DFT results

| Compound | Space group | Method | Remark | Energy of mixing from Cu2CdSiSe2Te2 and Cu2CdGeSe2Te2 in the C2 structure [meV/atom] |
|---|---|---|---|---|
| ordered Cu2CdSi0.5Ge0.5Se2Te2 | P1, triclinic | vdW-DF3-opt2 | doubtful: it includes the strain energy of another functional's geometry | 0.895 |